Computed values

With DFT (r2SCAN), we obtain for manganese carbide (Mn<sub>3</sub>C) (Pnma) a ∂P<sub>a</sub>/∂T at constant strain at 300 K of 4.7 MPa/K, a thermal pressure coefficient along the b axis at 300 K of 2.9 MPa/K and a compressive thermal stress along c per unit temperature rise in a fixed cell at 300 K of 4.2 MPa/K.
Calculations on B35 CoSn with DFT (r2SCAN) yield a ∂P<sub>a</sub>/∂T at constant strain at 300 K of 3.6 MPa/K, a thermal pressure coefficient along the b axis at 300 K of 3.6 MPa/K and a compressive thermal stress along c per unit temperature rise in a fixed cell at 300 K of 3.4 MPa/K.
Calculations on epsilon-Co<sub>3</sub>N with DFT (r2SCAN) yield a ∂P<sub>a</sub>/∂T at constant strain at 300 K of 5.4 MPa/K, a thermal pressure coefficient along the b axis at 300 K of 5.4 MPa/K and a compressive thermal stress along c per unit temperature rise in a fixed cell at 300 K of 5.8 MPa/K.